Ba3Al2Ge2 [No. 71] was studied in r²SCAN, where its relative change in cell parameter a (%) for a relative volume change of 1% equals 0.28, its axial strain εb (%) at a volume strain of 1% equals 0.36 and its percent expansion of the c axis for 1% volume expansion equals 0.36. Within GGA-PBEsol, LiCaRuGa3 [No. 160] is found to have a bulk modulus K of 85 GPa. Within r²SCAN, HfZrFeRh [No. 216] is found to have an optical reflectivity R at 450 nm of 50 %, an optical reflectivity R at 550 nm of 52 %, an optical reflectivity R at 633 nm of 49 % and an optical reflectivity R at 650 nm of 49 %. SrCu4Sn [No. 216] was studied in r²SCAN, where its average atomic basin volume of strontium from Bader analysis equals 15.9 Å³, its average atomic basin volume of copper from Bader analysis equals 14.8 Å³ and its average atomic basin volume of tin from Bader analysis equals 24.3 Å³. ZnS polytype 54R was studied in HSE06, where its calculated band gap Eg equals 3.39 eV. Measurements on ZnS (β (cubic)) find a band gap of 3.6 eV (direct). the (110) ordered GeS0.5Te0.5 surface [No. 11] (16.4 Å film) was studied in LDA, where its surface electron affinity equals 4.53 eV. Within r2SCAN+rVV10 and r2SCAN, Au3VSe4 [P-43m] is found to have a ⟨ħω_LO⟩ of 14 meV. amorphous niobium titanium tantalum tellurium oxide (Nb0.19Ti0.12Ta0.06Te0.63O2.125) was studied in r2SCAN+rVV10 (remark: a learned potential made the glass), where its glass-limit thermal conductivity at room temperature from Cahill's formula equals 0.68 W/(m·K), its Cahill–Pohl κ_min(T → ∞) equals 0.72 W/(m·K), its P-wave velocity VP equals 3.63 km s⁻¹ and its shear sound velocity equals 2.07 km s⁻¹. Within r²SCAN, MgGa2GeO6 [No. 15] is found to have an electron effective mass mn* (density of states) of 0.35 mₑ, an effective density of states in the conduction band at room temperature of 5.2e+18 per cm³, a ΔE to next CB of 2.48 eV, a hole effective mass mh* of 9.0 mₑ, a mh* (DOS) of 11 mₑ and a Nv at room temperature of 9e+20 per cm³. Rh3In2Se2 [No. 166] was studied in r²SCAN, where its energy width ΔE of the hyperbolic window equals 0.00 eV and its average interband ε₂ between 800 and 2500 nm equals 21. RbCuHfTe3 [No. 11] was studied in HSE06, where its BTE-calculated a-axis lattice thermal conductivity κL at room temperature at the HSE06 level equals 0.43 W/(m·K), its HSE06 phonon thermal conductivity in the b direction at room temperature from Boltzmann transport theory equals 1.29 W/(m·K), its BTE-predicted c-direction phonon thermal conductivity κph at room temperature in HSE06 equals 0.47 W/(m·K), its Λ50 at room temperature (phonon BTE, HSE06) equals 12.0 nm, its directionally averaged lattice thermal conductivity κL of the isotopically pure crystal at room temperature from the HSE06 phonon BTE equals 0.78 W/(m·K) and its four-phonon scattering rate normalized to the total rate for heat-carrying phonons at room temperature (BTE at the HSE06 level) equals 18.3 %. Within r²SCAN, Sc6Ir7Ga16 [No. 225] is found to have a net magnetization of 0.00 μ_B/atom.